At the HSE level, WO3 (P-421m) shows a min. optical phonon freq. at Γ (imag. as negative) of 27.79 cm^-1.
At the r2SCAN+U+rVV10 level, CsCrSn2Br8 (P-1) shows a separation of the two highest valence bands in the VBM spin channel of 0.06 eV.